Calculations on the Pt-Ni compound PtNi$_6$ (space group C2/m, no. 12) with MACE-MPA-0 (machine-learned potential) yield a unit-cell volume (Z = 2) of 164.0 Å³. With r2SCAN+D3(BJ), we obtain for KTl2TaSe4 (space group I-42m) a unit-cell volume (Z = 2) of 493.9 Å³. With r2SCAN, we obtain for the niobium molybdenum silicide Nb$_2$MoSi$_2$ (space group C2/m, no. 12) a unit-cell volume of 315.8 Å³, a number of atoms in the cell of 20 and a volume per atom of 15.79 Å³. With PBE, we obtain for NaYCl4 (space group P2/c) a unit-cell volume of 345.5 Å³ and a number of atoms in the cell of 12. Calculations on the lithium tantalum oxide Li$_2$TaO$_3$ (space group C2/m, no. 12) with r2SCAN yield a unit-cell volume of 229.2 Å³ and a number of atoms in the cell of 24. With r2SCAN, we obtain for Sr$_4$NbSb$_3$O$_{14}$ (space group Cm, no. 8) a unit-cell volume (44 atoms) of 617.9 Å³. Calculations on Ge$_3$Sn$_2$C$_3$ (space group P3m1, no. 156) with PBEsol yield a unit-cell volume (Z = 1) of 127.0 Å³ and a volume per atom of 15.87 Å³. Calculations on In2W2O5 (space group C2/m) with r2SCAN yield a unit-cell volume of 1596 Å³ and a number of atoms in the cell of 108.